B1 NaH was studied in SevenNet-0 (machine-learned potential), where its unit cell volume equals 112.2 Å³ and its number of atoms in the cell equals 8.
Within r2SCAN+rVV10, AgGeSiTe4 (space group P2/c) is found to have a unit cell volume (28 atoms) of 887.3 Å³.
Within r2SCAN, SrYMgZr2N5 (space group R3m) is found to have a unit cell volume (hexagonal axes) of 400.8 Å³ and a number of atoms in the cell of 30.
Within PET-OMat-S (machine-learned potential), Al3BN4 (space group P-43m) is found to have a unit cell volume (Z = 1) of 75.17 Å³.
Sr2Pd4Tl3 (space group Cmce) was studied in r2SCAN, where its unit cell volume (Z = 4) equals 819.4 Å³ and its volume per atom equals 22.76 Å³.
Within RPBE, luzonite-type InGa3P4 is found to have a unit cell volume of 184.5 Å³ and a number of formula units Z of 1.
Within r2SCAN, Y2Pt2Cu15 (space group C2/m) is found to have a unit cell volume of 524.4 Å³ and a number of formula units Z of 2.
L11 CuNi (space group R-3m) was studied in HSE06 (remark: doubtful), where its unit cell volume (hexagonal axes) equals 70.59 Å³, its number of formula units Z equals 3 and its volume per atom equals 11.76 Å³.
Within r2SCAN, CdHg4Se5 (space group I-4m2) is found to have a unit cell volume of 588.3 Å³ and a number of formula units Z of 2.
Within PET-OMat-S (machine-learned potential), A15 W is found to have a unit cell volume of 131.4 Å³ and a number of atoms in the cell of 8.
Th2Co2Tl (space group Pmmn) was studied in r2SCAN+rVV10, where its unit cell volume equals 212.2 Å³ and its number of formula units Z equals 2.
Within PBEsol, Y3PdZn2 (space group P4/mmm) is found to have a unit cell volume of 128.3 Å³ and a number of atoms in the cell of 6.
Within r2SCAN+rVV10, RbSbF6 (space group R-3) is found to have a unit cell volume (hexagonal axes, Z = 3) of 368.2 Å³ and a volume per atom of 15.34 Å³.
CoNi3H4 (space group Pm-3m) was studied in PET-OMat-S (machine-learned potential), where its unit cell volume equals 51.08 Å³ and its number of atoms in the cell equals 8.
TlNbO4 (space group P2/c) was studied in r2SCAN+D3(BJ), where its unit cell volume (Z = 2) equals 152.5 Å³.
Within r2SCAN+rVV10, In2Ti2O7 (space group C2/m) is found to have a unit cell volume (22 atoms) of 298.5 Å³ and a volume per atom of 13.57 Å³.
Within r2SCAN+D4, GeAs (space group R3m) is found to have a unit cell volume (hexagonal axes) of 436.7 Å³ and a number of atoms in the cell of 18.
CsCl-type ErAu was studied in PBE, where its unit cell volume equals 45.40 Å³, its number of atoms in the cell equals 2 and its volume per atom equals 22.70 Å³.
Ga2AlAs3 (space group P3m1) was studied in GFN1-xTB (tight binding), where its unit cell volume (Z = 2) equals 278.5 Å³ and its volume per atom equals 23.21 Å³.
Ta2TiCo9 (space group R3m) was studied in PBEsol, where its unit cell volume (hexagonal axes) equals 408.9 Å³ and its number of formula units Z equals 3.
TiV2W3N6 (space group Imm2) was studied in MACE-MPA-0 (machine-learned potential), where its unit cell volume (Z = 2) equals 227.6 Å³.
Within PBEsol, BaPbZr2O6 (space group Amm2) is found to have a unit cell volume of 291.2 Å³ and a number of atoms in the cell of 20.
Within r2SCAN+rVV10, VSeS3 (space group P-1) is found to have a unit cell volume of 212.8 Å³ and a number of formula units Z of 2.
Sc2SeSCl2 (space group Pmm2) was studied in HSE06+D3, where its unit cell volume equals 147.0 Å³ and its number of formula units Z equals 1.
La2Rh3In (space group R-3m) was studied in r2SCAN, where its unit cell volume (hexagonal axes) equals 369.0 Å³ and its number of atoms in the cell equals 18.
Cs2CuInCl6 (space group I4/mmm) was studied in r2SCAN+rVV10, where its unit cell volume equals 1050 Å³ and its number of atoms in the cell equals 40.
Within r2SCAN, Ba3Sc10Ru8 (space group P4/mmm) is found to have a unit cell volume (21 atoms) of 538.6 Å³.
Within r2SCAN, Ti2Pt3Cu2 (space group C2/m) is found to have a unit cell volume of 201.0 Å³, a number of atoms in the cell of 14 and a volume per atom of 14.36 Å³.
Within PBEsol, half-Heusler DyPdBi (remark: not the ground state) is found to have a unit cell volume (12 atoms) of 293.8 Å³ and a volume per atom of 24.48 Å³.
Within HSE06, TiTa2C2 (space group Immm) is found to have a unit cell volume (Z = 2) of 126.1 Å³ and a volume per atom of 12.61 Å³.
1T-PdS2 (space group P-3m1) was studied in optB86b-vdW, where its unit cell volume equals 51.60 Å³ and its number of atoms in the cell equals 3.
Pu3F8 (space group Pm-3m) was studied in r2SCAN+U, where its unit cell volume (11 atoms) equals 189.1 Å³.